| Compound | Space group | System | Theory | Remark | Result |
|---|---|---|---|---|---|
| HfCs2F6 | P-3m1 | hafnium-site scandium | DD-RSH-CAM | further charges may be stable | transition level above valence band (0/-1) 4.78 eV; transition level below conduction band (0/-1) 8.73 eV |
| zincblende GaP | - | hydrogen-sulfur pair (H(i)–S(P)) | HSE06 hybrid DFT | - | transition level above valence band (+2/0) 0.62 eV; transition level below conduction band (+2/0) 1.62 eV |
| Ti2ZrPb3O9 | Cm | oxygen vacancy, 2a site at (0.12, 0, 0.66) | HSE06 hybrid DFT | further charges may be stable | transition level above valence band (+2/0) 2.77 eV; transition level below conduction band (+2/0) 0.62 eV |
| 3C-AlN | - | hydrogen in an interstitial position | r²SCAN with HSE06 band edges | - | transition level above valence band (+1/-1) 3.12 eV; transition level below conduction band (+1/-1) 1.43 eV |
| SnSr3As4 | Pnma | hydrogen in an interstitial position | DD-RSH-CAM | - | transition level above valence band (+1/-1) 0.59 eV; transition level below conduction band (+1/-1) 0.59 eV |
| Rb2K2OI2 | I4/mmm | interstitial H | HSE06 hybrid DFT | - | transition level above valence band (+1/0) 2.30 eV; transition level below conduction band (+1/0) 0.14 eV |
| K2MgH4 | I4/mmm | Cu on Mg's site | HSE06 hybrid DFT | further charges may be stable | transition level above valence band (0/-1) 2.70 eV; transition level below conduction band (0/-1) 1.81 eV |
| Hf2N2Se | P6_3/mmc | hydrogen in an interstitial position | r²SCAN with HSE06 band edges | - | transition level above valence band (+1/-1) 0.95 eV; transition level below conduction band (+1/-1) 0.52 eV |
| hexagonal La2O3 | - | hydrogen-germanium pair (H(i)–Ge(La)) | PBE0 | the host may rearrange around Ge_La–H_i(-2); some electrons of Ge_La–H_i(-3) may be the host's own; the host may rearrange around Ge_La–H_i(-3) | transition level above valence band (-2/-3) 5.65 eV |
| 2H-WS2 | - | molybdenum-chlorine pair (Mo(W)–Cl(S)) | HSE06 hybrid DFT | - | transition level above valence band (+1/0) 0.84 eV; transition level below conduction band (+1/0) 0.67 eV |
| In(SeO3)(OH) | P-1 | interstitial H | r²SCAN with HSE06 band edges | - | transition level above valence band (+1/0) 3.10 eV; transition level below conduction band (+1/0) 2.07 eV; transition level above valence band (0/-1) 3.20 eV; transition level below conduction band (0/-1) 1.97 eV |
| MoMg3N4 | Pmn2_1 | molybdenum-on-nitrogen antisite, 2a site at (0, 0.83, 0.14) | r²SCAN with HSE06 band edges | further charges may be stable | transition level above valence band (-1/-2) 4.00 eV; transition level below conduction band (-1/-2) 0.25 eV |